DFT results

r²SCAN run on In₃Mg₄ [P6₃/m] finished: spectral width of the indefinite-permittivity range = 0.00 eV, average interband ε₂ between 800 and 2500 nm = 97
r²SCAN run on B2 RhHf finished: bulk modulus K = 190 GPa